When SnTeS4 in P-1 is calculated with PET-OMat-S+D3(BJ) (machine-learned potential), the unit-cell volume (6 atoms) is 140.7 Å³.

When MgY2Cu2 in P4/mbm is calculated with r2SCAN, the unit-cell volume is 215.5 Å³, the number of atoms in the cell is 10 and the volume per atom is 21.55 Å³.

We ran HSE06 on ordered Cs0.4Na0.6Br in C2/m and found that its unit-cell volume (20 atoms) is 716.9 Å³ and its volume per atom is 35.85 Å³.

We ran r2SCAN on Ge2SnSiC6 in Cm and found that its unit-cell volume (20 atoms) is 219.5 Å³.

When LaRu2AlC in Cmcm is calculated with r2SCAN, the unit-cell volume is 335.6 Å³, the number of formula units Z is 4 and the volume per atom is 16.78 Å³.

When Sc2PtCuAl4 in Amm2 is calculated with r2SCAN, the unit-cell volume (16 atoms) is 268.2 Å³.

When Cu2CoZr2F14 in C2/m is calculated with PBE+U, the unit-cell volume (38 atoms) is 535.0 Å³.

When LaCdS2I in R-3m is calculated with r2SCAN+rVV10, the unit-cell volume (hexagonal axes, 30 atoms) is 971.7 Å³ and the volume per atom is 32.39 Å³.

When YReFe4 in F-43m is calculated with r2SCAN, the unit-cell volume (Z = 4) is 347.2 Å³.

When CuAgGa2S3Te in Cm is calculated with HSE06 (remark: doubtful: two programs disagree under PBEsol), the unit-cell volume is 355.2 Å³ and the number of formula units Z is 2.

When YSc2In2N5 in Imm2 is calculated with r2SCAN, the unit-cell volume is 251.3 Å³ and the number of atoms in the cell is 20.

When HfTa2Te6 in C2/m is calculated with r2SCAN+rVV10, the unit-cell volume (Z = 2) is 508.5 Å³.

We ran r2SCAN on IrS2Br in R-3m and found that its unit-cell volume (hexagonal axes) is 247.6 Å³ and its number of atoms in the cell is 12.

We ran PET-OMAD-S (machine-learned potential) on In2AlN2P in P3m1 and found that its unit-cell volume (12 atoms) is 200.4 Å³.

When gamma-GeSe is calculated with r2SCAN+rVV10, the unit-cell volume is 189.7 Å³, the number of formula units Z is 4 and the volume per atom is 23.71 Å³.

When AuGaS2 in R-3m is calculated with SG4, the unit-cell volume (hexagonal axes, 12 atoms) is 235.7 Å³.